LiPd3 (Pm-3m, No. 221) by derived from the RPA on formation and cohesion (on PBEsol's orbitals) → formation energy per Li atom by the RPA -1.00 eV